trigonal Hf<sub>2</sub>Sn<sub>3</sub>S<sub>4</sub>Se<sub>6</sub> (space group P3m1, no. 156), under biaxial strain of -0.75% in the (0001) plane by LDA (remark: doubtful: the gap is so narrow that the bands may be inverted) -> harmonic average of the effective mass of holes over crystal directions 0.258 m₀
cubic PdIn<sub>2</sub> (space group Im-3m, no. 229) by r²SCAN -> volume 20.9 Å3/atom